Compound	Symmetry	Theory	Result
Na3Mn2PuS6	C2/m	r²SCAN	electrons per atom (filled shells, Mn 3d) 5.2; band centre from the Fermi level (filled shells, Mn 3d) -3.26 eV; electrons per atom (filled shells, Pu 6d) 2.4; electrons per atom (filled shells, Pu 5f) 5.1; band centre from the Fermi level (filled shells, Pu 5f) -1.51 eV; electrons per atom (filled shells, S 3p) 4.9
Na2PbPuCl8	P2/m	r2SCAN+U	electrons per atom (filled shells, Pb 6s) 2.0; band centre from the valence band top (filled shells, Pb 6s) -6.19 eV; electrons per atom (filled shells, Pb 6p) 1.2; electrons per atom (filled shells, Pu 6d) 2.2; electrons per atom (filled shells, Pu 5f) 4.8; band centre from the valence band top (filled shells, Pu 5f) -2.66 eV
Ca7Mg2N6	C2/m	r²SCAN	electrons per atom (filled shells, N 2p) 4.9; band centre from the valence band top (filled shells, N 2p) -0.87 eV
V4Rh4Ir5	I4/m	r²SCAN	electrons per atom (filled shells, V 3d) 3.8; band centre from the Fermi level (filled shells, V 3d) -2.47 eV; electrons per atom (filled shells, Rh 4d) 8.2; band centre from the Fermi level (filled shells, Rh 4d) -3.10 eV; electrons per atom (filled shells, Ir 5d) 7.9; band centre from the Fermi level (filled shells, Ir 5d) -3.74 eV